trigonal Y₂ScAg₃S₆ in P31m was studied in DFT-PBEsol, where its unit cell volume equals 258.3 Å³ and its number of formula units Z equals 1. Y2VPt3Si4 in P-4m2 was studied in DFT-r2SCAN, where its conventional cell volume equals 172.4 Å³ and its number of atoms in the cell equals 10. Within DFT-HSE06, LuPtC2 in P4/nmm is found to have a unit cell volume of 102.9 Å³ and a number of atoms in the cell of 8. Within DFT-PBEsol, NiPtCuAl in Pmmm is found to have a conventional cell volume of 49.81 Å³ and a number of formula units Z of 1.